{"formula": "Te(10-10)/Y2O3(110) interface", "xc": "r2SCAN+rVV10", "work of separation per unit area [J/m2]": 0.507, "shortest film–substrate distance [angstrom]": 2.11, "interface dipole barrier [eV]": 1.19}
{"formula": "ZrN(100)/fcc Co(100) interface", "xc": "r2SCAN+rVV10", "work of separation per unit area [J/m2]": 2.49, "shortest film–substrate distance [angstrom]": 2.17, "ΔΦ (ZrN relative to Co) [eV]": -2.37}
{"formula": "Mg(0001)/Cr(111) interface", "xc": "r2SCAN+rVV10", "work of separation per unit area [J/m2]": 2.34, "shortest film–substrate distance [angstrom]": 2.60, "ΔΦ (Mg relative to Cr) [eV]": 0.115}
{"formula": "R-3m Ge4As2Te7(0001) on Pnma Bi2S3(100)", "xc": "r2SCAN+rVV10", "work of separation per unit area [J/m2]": 0.271, "shortest film–substrate distance [angstrom]": 3.25}
{"formula": "TaB(001)/InGaSb2(100) [zincblende (110)] interface", "xc": "r2SCAN+rVV10", "remark": "this method failed a lab check: work of separation", "work of separation per unit area [J/m2]": 1.99}
{"formula": "Bi2O2Te(101)/trigonal La2O3(01-11) interface", "xc": "r2SCAN+rVV10", "work of separation per unit area [J/m2]": 0.92, "shortest film–substrate distance [angstrom]": 2.14, "interface dipole barrier [eV]": 0.59}
{"formula": "P21/m TiS3(001) on Pm-3m SrZrO3(110)", "xc": "r2SCAN+rVV10", "work of separation per unit area [J/m2]": 0.466, "shortest film–substrate distance [angstrom]": 2.94, "interface dipole barrier [eV]": -0.242}
{"formula": "Re(0001) on NbO(110) (niobium monoxide structure)", "xc": "r2SCAN+rVV10", "interface separation energy [J/m2]": 3.63, "W_ad (capped at 2γ_metal) [J/m2]": 3.63, "Young–Dupré contact angle [degrees]": 82, "interface distance d_int [angstrom]": 2.01}
{"formula": "InSb(110)/Bi2Al4O9(010) interface", "xc": "r2SCAN+rVV10", "work of separation per unit area [J/m2]": 0.216, "shortest film–substrate distance [angstrom]": 2.27, "interface dipole barrier [eV]": 0.540}
{"formula": "Y2Ti2O7(110)/GaAs(110) interface", "xc": "r2SCAN+rVV10", "work of separation per unit area [J/m2]": 0.489, "shortest film–substrate distance [angstrom]": 1.95, "interface dipole barrier [eV]": -1.62}
{"formula": "YbSi2(11-20)/BPO4(100) interface", "xc": "r2SCAN+rVV10", "remark": "this method failed a lab check: work of separation", "work of separation per unit area [J/m2]": 0.49}
{"formula": "F-43m BP(110) on I-42d CuGaSe2(110)", "xc": "r2SCAN+rVV10", "work of separation per unit area [J/m2]": 0.998, "shortest film–substrate distance [angstrom]": 2.05, "interface dipole barrier [eV]": 0.731}